## beryllium tungstate (BeWO₄) (No. 141)
r2SCAN meta-GGA results
magnetic moment: 0.00 μB/formula unit

## CrB-type PtTh
r2SCAN meta-GGA results
total magnetic moment: 0.00 μB/formula unit

## SiVZr (No. 129)
r2SCAN meta-GGA results
remark: the magnetic order is undecided
magnetic moment: 0.00 μB per formula unit

## silver(I) selenide (Ag₂Se) (No. 19)
r2SCAN meta-GGA results
total magnetic moment: 0.00 μB per formula unit